DFT results

formula; space group; functional; result
Nb2MoO8; C2/m, no. 12; PET-OMAD-S (machine-learned potential); "unit cell volume 303.1 Å³; number of formula units Z 2"
Ca3Sc2HfO9; P-3m1, no. 164; GGA-PBEsol; unit cell volume (Z = 1) 201.9 Å³
Ga2BN3; Imm2; revTPSS; unit cell volume (12 atoms) 113.0 Å³
MgLa2Zn; Fm-3m, no. 225; PET-MAD-S 1.6 (machine-learned potential); "unit cell volume 460.5 Å³; number of formula units Z 4"